Ag3CuSb3Se8 (R-3m) / r2SCAN / energy above hull (E_hull): 66 meV/atom / cohesive energy: 2.85 eV/atom / Fermi-level density of states: 0.37 per eV per atom / bare Sommerfeld coefficient: 12.9 mJ/(mol K²) / crystal density: 6.49 g/cc / SOC-corrected formation energy: -0.150 eV/atom
Sc4CuZn2Al (R-3m) / r2SCAN / energy above hull (E_hull): 9 meV/atom / cohesive energy: 3.71 eV/atom / Fermi-level density of states: 0.60 per eV per atom / bare Sommerfeld coefficient: 11.36 mJ/(mol K²) / crystal density: 4.55 g/cc
NiGa3 (No. 63) / r2SCAN / energy above hull (E_hull): 84 meV/atom / cohesive energy: 3.49 eV/atom / Fermi-level density of states: 0.25 per eV per atom / bare Sommerfeld coefficient: 2.36 mJ/(mol K²) / crystal density: 7.55 g/cc
Sc4GaAlO (No. 63) / r2SCAN / energy above hull (E_hull): 87 meV/atom / cohesive energy: 4.86 eV/atom / Fermi-level density of states: 0.20 per eV per atom / bare Sommerfeld coefficient: 3.36 mJ/(mol K²) / crystal density: 3.67 g/cc
Y8SbTe4Se3 (No. 166) / r2SCAN+rVV10 / energy above hull (E_hull): 40 meV/atom / cohesive energy: 5.21 eV/atom / Fermi-level density of states: 0.43 per eV per atom / bare Sommerfeld coefficient: 16.2 mJ/(mol K²) / crystal density: 6.05 g/cc / SOC-corrected formation energy: -1.724 eV/atom
Cu13Au2 (No. 2) / r2SCAN / energy above hull (E_hull): 21 meV/atom / cohesive energy: 3.83 eV/atom / Fermi-level density of states: 0.28 per eV per atom / bare Sommerfeld coefficient: 9.8 mJ/(mol K²) / crystal density: 10.94 g/cc / SOC-corrected formation energy: -0.008 eV/atom
Zr3Se (No. 62) / r2SCAN / energy above hull (E_hull): 9 meV/atom / cohesive energy: 5.68 eV/atom / Fermi-level density of states: 0.61 per eV per atom / bare Sommerfeld coefficient: 5.72 mJ/(mol K²) / crystal density: 7.04 g/cc
Ag2In (I4/mmm) / r2SCAN / energy above hull (E_hull): 29 meV/atom / cohesive energy: 2.74 eV/atom / Fermi-level density of states: 0.26 per eV per atom / bare Sommerfeld coefficient: 1.86 mJ/(mol K²) / crystal density: 9.60 g/cc
LaCo2GeP (No. 107) / r2SCAN / energy above hull (E_hull): 0.0 meV/atom / cohesive energy: 4.90 eV/atom / Fermi-level density of states: 0.51 per eV per atom / bare Sommerfeld coefficient: 6.05 mJ/(mol K²) / crystal density: 7.33 g/cc
Mg4Ga2Al5 (No. 10) / r2SCAN / energy above hull (E_hull): 72 meV/atom / cohesive energy: 2.78 eV/atom / Fermi-level density of states: 0.39 per eV per atom / bare Sommerfeld coefficient: 10.2 mJ/(mol K²) / crystal density: 3.06 g/cc
Ca6MgAl (No. 139) / r2SCAN / energy above hull (E_hull): 36 meV/atom / cohesive energy: 2.30 eV/atom / Fermi-level density of states: 0.80 per eV per atom / bare Sommerfeld coefficient: 15.04 mJ/(mol K²) / crystal density: 1.71 g/cc
Sc7Pt2Se2 (Imm2) / r2SCAN / energy above hull (E_hull): 0.0 meV/atom / cohesive energy: 5.30 eV/atom / Fermi-level density of states: 0.72 per eV per atom / bare Sommerfeld coefficient: 18.7 mJ/(mol K²) / crystal density: 6.30 g/cc / SOC-corrected formation energy: -1.244 eV/atom
Ba2Rh2Ga3 (No. 12) / r2SCAN / energy above hull (E_hull): 64 meV/atom / cohesive energy: 3.96 eV/atom / Fermi-level density of states: 0.47 per eV per atom / bare Sommerfeld coefficient: 7.70 mJ/(mol K²) / crystal density: 7.11 g/cc
Ba2CuIn7 (No. 115) / r2SCAN / energy above hull (E_hull): 59 meV/atom / cohesive energy: 2.90 eV/atom / Fermi-level density of states: 0.31 per eV per atom / bare Sommerfeld coefficient: 7.4 mJ/(mol K²) / crystal density: 6.63 g/cc
La2YNi2B2N3 (No. 139) / r2SCAN / energy above hull (E_hull): 47 meV/atom / cohesive energy: 5.99 eV/atom / Fermi-level density of states: 0.48 per eV per atom / bare Sommerfeld coefficient: 11.2 mJ/(mol K²) / crystal density: 6.80 g/cc
CsRbPaO4 (No. 107) / r2SCAN / energy above hull (E_hull): 68 meV/atom / cohesive energy: 5.39 eV/atom / Fermi-level density of states: 0.23 per eV per atom / bare Sommerfeld coefficient: 3.85 mJ/(mol K²) / crystal density: 5.91 g/cc / SOC-corrected formation energy: -2.700 eV/atom
ordered YMg1.5Zn1.5 (No. 160) / r2SCAN / energy above hull (E_hull): 16 meV/atom / cohesive energy: 2.51 eV/atom / Fermi-level density of states: 0.35 per eV per atom / bare Sommerfeld coefficient: 3.28 mJ/(mol K²) / crystal density: 4.49 g/cc
Mn2Ir5ZnB2 (P4/mbm) / r2SCAN / energy above hull (E_hull): 0.0 meV/atom / cohesive energy: 6.01 eV/atom / Fermi-level density of states: 0.35 per eV per atom / bare Sommerfeld coefficient: 8.1 mJ/(mol K²) / crystal density: 15.18 g/cc / SOC-corrected formation energy: -0.397 eV/atom
MnPd9In2 (No. 123) / r2SCAN / energy above hull (E_hull): 22 meV/atom / cohesive energy: 4.18 eV/atom / Fermi-level density of states: 0.66 per eV per atom / bare Sommerfeld coefficient: 18.6 mJ/(mol K²) / crystal density: 11.03 g/cc
AuSc6S4 (Cmcm) / r2SCAN / energy above hull (E_hull): 0.0 meV/atom / cohesive energy: 5.32 eV/atom / Fermi-level density of states: 0.56 per eV per atom / bare Sommerfeld coefficient: 14.6 mJ/(mol K²) / crystal density: 4.75 g/cc / SOC-corrected formation energy: -1.748 eV/atom
MgCuAs2 (Fmmm) / r2SCAN / energy above hull (E_hull): 130 meV/atom / cohesive energy: 3.06 eV/atom / Fermi-level density of states: 0.37 per eV per atom / bare Sommerfeld coefficient: 3.52 mJ/(mol K²) / crystal density: 5.47 g/cc
La8As3Se5 (R-3m) / r2SCAN+rVV10 / energy above hull (E_hull): 1 meV/atom / cohesive energy: 5.69 eV/atom / Fermi-level density of states: 0.36 per eV per atom / bare Sommerfeld coefficient: 13.4 mJ/(mol K²) / crystal density: 6.27 g/cc
MnRhIrO6 (P-31c) / r2SCAN+U / energy above hull (E_hull): 153 meV/atom / Fermi-level density of states: 0.34 per eV per atom / bare Sommerfeld coefficient: 7.11 mJ/(mol K²) / crystal density: 7.76 g/cc / SOC-corrected formation energy: -1.189 eV/atom
Nb3V2W3 (No. 71) / r2SCAN / energy above hull (E_hull): 64 meV/atom / cohesive energy: 6.58 eV/atom / Fermi-level density of states: 0.83 per eV per atom / bare Sommerfeld coefficient: 15.60 mJ/(mol K²) / crystal density: 12.08 g/cc / SOC-corrected formation energy: 0.000 eV/atom